Computed values

| Crystal | Space group | Theory | Result |
|---|---|---|---|
| strontium metaborate (SrB$_{2}$O$_{4}$) | Pbcn, orthorhombic | r2SCAN meta-GGA | strongest IR peak position 1411 cm^-1; IR intensity of the most intense mode 2466 km/mol; total IR intensity 5781 km/mol; highest LO frequency of the IR-active modes 1586 cm^-1 |
| Fe1 Sb4 | C222$_{1}$, orthorhombic | r2SCAN shifted to the HSE06 gap | computed energy difference ΔE (absorption onset minus band gap) 0.13 eV; photon energy at which the direct absorption coefficient reaches 10 μm⁻¹ 1.16 eV; direct absorption coefficient at 589 nm 55 per μm; maximum theoretical PV efficiency for a 0.5-micrometer-thick absorber (direct absorption only) 25.5 % |
| MgScCoNi3 | R3m | r2SCAN meta-GGA | electronic DOS in a window of about ±0.4 eV centered on the Fermi energy 0.637 states/eV per atom; spin polarisation in the vicinity of the Fermi level -30.76 %; maximum zone-centre vibrational frequency of the computational cell 338.5 cm^-1; maximum site-projected spin moment 1.668 μ_B; energy of mixing ΔE$_{mix}$ (reference states: MgScNi$_{4}$ and MgScCo$_{4}$, both in space group F$\bar{4}$3m) 18.21 meV per atom |
| Cl6 Pb1 Rb1 Sb1 | P312, trigonal | DFT (PBEsol) | effective mass of electrons 0.75 m_0 |
| Ca1 Cu1 F6 Rb2 | P4/mmm, tetragonal | r2SCAN meta-GGA | E$_{hull}$ 29 meV per atom; cohesive energy of the solid 4.30 eV atom⁻¹; ρ$_{calc}$ 4.15 g/cm³ |
| YBSe3 | P21/c | r2SCAN meta-GGA | formation energy per atom -1.12 eV atom⁻¹ |
| Mg2 Mo1 O4 | Fd$\bar{3}$m, cubic | r2SCAN meta-GGA | net magnetization 0.00 μ_B/atom |
| PbIn2I8 | C2/m | r2SCAN with spin–orbit coupling | valence-band spin splitting 0.00 meV; k-linear spin-splitting coefficient of the valence band 0.00 eV Å; CB spin splitting 0.00 meV; k-linear conduction-band spin-splitting coefficient 0.00 eV Å |